Calculated properties

When RuCrV (Amm2, No. 38) is calculated with r2SCAN with spin–orbit coupling, the magnetocrystalline anisotropy K is 0.26 MJ/m³, the magnetic anisotropy energy (MAE) is 0.032 meV per magnetic atom, the μ₀H_a is 2.1 T, the hardness parameter κ is 1.83, the theoretical maximum energy product is 20 kJ/m³ and the μ₀M_spin is 0.31 T.
When AuAgZr₄N₂ (Amm2, No. 38) is calculated with DFT-r2SCAN, the zirconium 4d density of states at the Fermi energy per eV per zirconium atom is 0.42, the silver 4d density of states at the Fermi energy per eV per silver atom is 0.034, the gold 5d density of states at the Fermi energy per eV per gold atom is 0.050 and the nitrogen 2p density of states at the Fermi energy per eV per nitrogen atom is 0.050.
We ran r2SCAN with HSE06 band edges on the Caᵢ defect in Ca₃SiO (Pnma, No. 62) (remark: further charges may be stable) and found that its (+2/+1) defect level above the top of the valence band is 0.60 eV, its (+2/+1) defect level below the bottom of the conduction band is 0.01 eV, its (+1/0) defect level above the top of the valence band is 0.61 eV and its (+1/0) defect level below the bottom of the conduction band is 0.00 eV.
When the (001) surface of Ac2GeO5 (Pnma) is calculated with DFT-r2SCAN, the γ_surf is 0.76 J m⁻².
We ran DFT-r2SCAN on In₂C₃N₆ (P3̄1c, No. 163) and found that its average volume per atom is 11.5 Å³ per atom.
We ran r2SCAN+rVV10 with HSE06 band edges on Re (0001)/MgWO₄ (010) (wolframite structure) and found that its barrier height ΦBn is 0.706 eV.
We ran r2SCAN with HSE06 band edges on As on Se's site in TlPt2Se3 (P-3m1) and found that its no. of unpaired e⁻ (charge +1) is 0.00, its no. of unpaired e⁻ (charge 0) is 1 and its no. of unpaired e⁻ (charge -1) is 0.00.
When MgCuZn4 (Pmma) is calculated with DFT-r2SCAN, the width of the hyperbolic frequency range is 0.00 eV and the mean interband ε″ (800–2500 nm) is 46.
We ran r2SCAN with spin–orbit coupling on hole carriers in CdCa₂As₂ (Cmc2₁, No. 36) and found that its Seebeck coefficient at 600 K and a carrier concentration of 1e+18 cm⁻³ is 550 μV/K, its Seebeck coefficient at 600 K and a carrier concentration of 1e+19 cm⁻³ is 356 μV/K, its Seebeck coefficient at 600 K and a carrier concentration of 1e+20 cm⁻³ is 184 μV/K and its Seebeck coefficient at 600 K and a carrier concentration of 1e+21 cm⁻³ is 81 μV/K.
When C₁₃H₁₄BrNO₃S (P1̄, No. 2) is calculated with r2SCAN+rVV10, the closest H–N contact distance is 1.03 angstrom, the closest C–H contact distance is 1.08 angstrom, the NN C–C separation is 1.39 angstrom, the closest O–S contact distance is 1.46 angstrom and the closest C–Br contact distance is 1.90 angstrom.
We ran r2SCAN with HSE06 band edges on the F_{O} defect in baryte (barium sulphate) (Wyckoff position 4c at (0.19, 0.25, 0.55), growth conditions giving the defect its lowest formation energy) and found that its E_form at the VBM (q = +1) is -2.19 eV, its E_form at the VBM (q = 0) is 0.95 eV and its E_form at the VBM (q = -1) is 4.52 eV.
When conduction electrons in Ga₂ZnTeSe₃ (P1, No. 1) is calculated with HSE06 with spin–orbit coupling, the maximum PF/τ at room temperature with a Seebeck coefficient of at least 100 μV/K in magnitude is 2.8 ×10¹⁰ W/(m K² s), the maximum PF/τ at 600 K with a Seebeck coefficient of at least 100 μV/K in magnitude is 11 ×10¹⁰ W/(m K² s) and the maximum PF/τ at 900 K with a Seebeck coefficient of at least 100 μV/K in magnitude is 33 ×10¹⁰ W/(m K² s).
We ran DFT-HSE06 on IrDySi₃ (I4mm, No. 107) and found that its intrinsic σ/τ at room temperature is 410 ×10¹⁸ per Ω m s, its intrinsic σ/τ at 600 K is 410 ×10¹⁸ per Ω m s and its intrinsic σ/τ at 900 K is 410 ×10¹⁸ per Ω m s.
We ran DFT-r2SCAN on Nb₂MgC (P6₃/mmc, No. 194) and found that its electric field gradient (EFG) Vzz at magnesium nuclei is -1.63 ×10²¹ V/m², its η of the EFG at Mg is 0.00, its unsigned quadrupole coupling constant (QCC) of Mg is 7.85 MHz, its position of the highest-frequency peak in the magnesium NQR spectrum is 2.36 MHz, its electric field gradient (EFG) Vzz at niobium nuclei is 5.96 ×10²¹ V/m² and its η of the EFG at Nb is 0.00.
When MnBaSbF (P4/nmm, No. 129) is calculated with PBEsol+U, the highest longitudinal-optic (LO) polar mode frequency is 310 1/cm.
We ran DFT-r2SCAN on Th₂FeSe₅ (C2/c, No. 15) (T = 300 K) and found that its lattice component of thermal conductivity (κl) is 1.3 W m⁻¹ K⁻¹, its lattice contribution to thermal conductivity in the isotopically pure limit is 1.3 W m⁻¹ K⁻¹, its phonon thermal conductivity κph in grains of size 100 nm is 1.0 W m⁻¹ K⁻¹, its lattice thermal diffusivity is 0.78 mm²/s, its CV/V is 1.62 MJ/(m³ K) and its anharmonic phonon line width in % of frequency (heat-capacity-weighted average) is 2.7.
We ran DFT-r2SCAN on fluorite-type ytterbium(II) hydride and found that its D(EF) with spin-orbit interaction is 1.55 per eV per atom.
We ran r2SCAN+U on Mn₇F₁₆ (R3̄, No. 148) and found that its 298 K rms displacement ⟨u_c²⟩^(1/2) of manganese atoms is 0.090 angstrom, its root mean square atomic displacement (Mn, ⊥ c, 298 K) is 0.101 angstrom, its 298 K rms displacement ⟨u_c²⟩^(1/2) of fluorine atoms is 0.126 angstrom and its root mean square atomic displacement (F, ⊥ c, 298 K) is 0.131 angstrom.
When the Mössbauer signal from 119Sn nuclei in SnBa₅Te₆ (C2/m, No. 12) is calculated with r2SCAN+rVV10, the Sn Mössbauer isomer shift with respect to CaSnO₃ or SnO₂ is 3.83 mm/s, the tin quadrupole splitting Δ is 0.01 mm/s, the electric field gradient (EFG) Vzz at tin nuclei is -0.128 ×10²¹ V/m² and the η of the EFG at Sn is 0.25.
When MnTe (Pnma) is calculated with r2SCAN+rVV10, the conduction-band effective mass is 2.60 m_0.
When parkerite-type Bi₂Rh₃S₂ is calculated with r2SCAN with spin–orbit coupling (remark: The undoped crystal's own electrons and holes change the coefficient by 10 μV/K or more up to 10²¹ per cm³ at 300 K, up to 10²¹ at 600 K and up to 10²¹ at 900 K, and the second set's often at heavier doping and lower temperature too. Those values, of which some even have their sign reversed, hang on the overlap, and on giving electrons and holes the same relaxation time. r2SCAN can close a real gap), the undoped Seebeck coefficient along the third-best conducting direction at room temperature is -13 μV/K, the undoped Seebeck coefficient along the third-best conducting direction at 600 K is -20 μV/K and the undoped Seebeck coefficient along the third-best conducting direction at 900 K is -26 μV/K.
We ran r2SCAN+rVV10 on hexagonal LiPd (101̄1) on an orthorhombic AlGaN₂ (100) [wurtzite (11-20)] substrate, lattice match 3 and found that its shortest interfacial contact distance is 1.88 angstrom and its interface dipole (ID) is -1.01 eV.
We ran r2SCAN+U on the (100) surface of CoGa2F9 (C2/m) (ending in half a plane of F over Ga) and found that its local magnetic moment of the topmost Co atoms is 3.00 Bohr magnetons.
We ran r2SCAN+rVV10 on CdAuRb₂O (P2₁/m, No. 11) and found that its average volume per atom is 27.1 Å³ per atom.